Crystal & Space group & Case & Method & Atomic volume [Å^3/atom] \\
\hline
BiScIrO6 (bismuth scandium iridium oxide) & P-31c & - & r2SCAN meta-GGA & 13.1 \\
Ta2MnB4 (tantalum manganese boride) & Immm & - & r2SCAN meta-GGA & 10.0 \\
Hf4C3Bi2 & R-3m & - & r2SCAN meta-GGA & 18.3 \\
Ta2MoN3 (tantalum molybdenum nitride) & R32 & - & PET-MAD-S 1.6 (machine-learned potential) & 10.5 \\
LiCa2AgCl6 & R3 & at 2 GPa & DFT-LDA & 21.4 \\
V4Pt5Au & P4/mmm & - & r2SCAN meta-GGA & 14.7 \\
Fe2RhAu intermetallic & I4/mmm & - & r2SCAN meta-GGA & 14.0 \\
W2Nb2CN & P3m1 & - & HSE06 hybrid DFT & 13.0 \\
CaAu3Ga2 intermetallic & Pnma & treated as non-magnetic & r2SCAN meta-GGA & 20.0 \\
Ti2Mn3Ge & P63/mmc & - & r2SCAN meta-GGA & 14.2 \\
ScAlN2 & P-4m2 & at 6 GPa & r2SCAN meta-GGA & 12.0 \\
ilmenite CdSnO3 & R-3 & -2% uniaxial strain along [11-20] & PET-OMAD-S+D3(BJ) (machine-learned potential) & 12.7 \\
YRuSi (yttrium ruthenium silicide) & P4/nmm & - & r2SCAN meta-GGA & 19.2 \\
Zr8Rh2FeNi intermetallic & P4212 & ε_biax = -2.25% in the (001) plane & MACE-MPA-0 (machine-learned potential) & 19.1 \\
Ca2AuSb & P4/mmm & - & PET-OMat-S (machine-learned potential) & 26.6 \\
Mg6MnO8 & Fm-3m & - & HSE06 hybrid DFT & 9.7 \\